Computed values

formula  symmetry  case  method  result
Si2GeS6  Fdd2  -  GAM  calculated band gap 2.89 eV
T-TaYO4  -  native O interstitial, growth conditions most conducive to defect formation  r2SCAN with HSE06 band edges  formation energy with Fermi level in mid gap 1.66 eV
CaCuO2  P4/mmm  (112) surface, ending in half a plane of O over CaCu  r²SCAN  outer atoms move out from slab middle (O) -0.28 Å
Cu3LaP2  C2/m  -  r²SCAN  field gradient Vzz (La) 6.08 ×10²¹ V/m²; field gradient's asymmetry (La) 0.34; quadrupole coupling size (La) 30.3 MHz; highest NQR line (La) 6.42 MHz
Ag6SbAsS6  R3  conduction electrons  HSE06 with spin–orbit coupling  Seebeck coefficient at 300 K (doping 1e+18 per cm³) -481 μV/K; Seebeck coefficient at 300 K (doping 1e+19 per cm³) -286 μV/K; Seebeck coefficient at 300 K (doping 1e+20 per cm³) -117 μV/K; Seebeck coefficient at 300 K (doping 1e+21 per cm³) -43 μV/K
Zr2HfCa3N6  C2/m  H interstitial, growth conditions most conducive to defect formation  r2SCAN with HSE06 band edges  formation energy with Fermi level at valence band top (charge +1) 0.01 eV; formation energy with Fermi level at valence band top (charge 0) 1.42 eV; formation energy with Fermi level at valence band top (charge -1) 3.31 eV
BeAgAsO4  I-4  -  r²SCAN  electrons per atom (filled shells, Ag 4d) 9.9; band centre from the valence band top (filled shells, Ag 4d) -1.25 eV; electrons per atom (filled shells, As 4s) 0.6; band centre from the valence band top (filled shells, As 4s) -10.00 eV; electrons per atom (filled shells, As 4p) 1.2; band centre from the valence band top (filled shells, As 4p) -6.21 eV
orthorhombic Ca3VN3(001)/cubic silicon(110) stack, lattice match 2  -  -  r2SCAN+rVV10 with HSE06 band edges  valence offset (film less substrate) -0.768 eV; conduction offset (film less substrate) 0.0240 eV